DFT results

1. monoclinic AsSF (P21/m), fluorine vacancy (V(F)), in the growth regime where the defect forms most readily: r²SCAN+rVV10 with HSE06 band edges (remark: further charges may be stable) defect formation energy of the +1 charge state for EF at the valence band edge -0.38 eV, defect formation energy of the 0 charge state for EF at the valence band edge 0.85 eV, defect formation energy of the -1 charge state for EF at the valence band edge 3.15 eV
2. orthorhombic W2RhPt (Cmmm): r²SCAN principal EFG component Vzz at the Rh site 3.50 ×10²¹ V/m², asymmetry parameter of the electric field gradient at Rh 0.79
3. monoclinic Mn3NpO6F2 (C2/m): r²SCAN+U shifted to the HSE06 gap refractive index at 589 nm nearly normal to the ab plane 2.23, refractive index at 589 nm for light polarized at 7° to a 2.59, index of refraction along b at a wavelength of 589 nm 2.76
4. Mn2CrVSe6 (R3): r²SCAN average Bader charge of Mn 1.19 e, average Bader charge of Cr 1.24 e, average Bader charge of V 1.37 e, average Bader charge of Se -0.83 e
5. Sr2TiWO6 (P-1): r²SCAN+U bulk modulus 182 GPa
6. triclinic CoNi7Si8 (P-1): r²SCAN Co 3d electron count per atom (filled states) 8.1, mean energy of the filled cobalt 3d states measured from the Fermi level -2.31 eV, Ni 3d electron count per atom (filled states) 8.9, mean energy of the filled nickel 3d states measured from the Fermi level -3.03 eV, Si 3p electron count per atom (filled states) 2.9, mean energy of the filled silicon 3p states measured from the Fermi level -4.70 eV
7. trigonal In2CrTe4 (P-3m1): r²SCAN+rVV10 interlayer sliding barrier 1.70 meV/Å², sliding energy barrier (higher value if there are two interlayer gaps) 1.70 meV/Å²
8. Ca4(CN2)N2 (Pnma), Na on Ca's site, site 4c at 0.38 0.25 0.88: r²SCAN with HSE06 band edges (remark: further charges may be stable) number of unpaired spins in charge state +2 1, number of unpaired spins in charge state 0 1, number of unpaired spins in charge state -1 0.00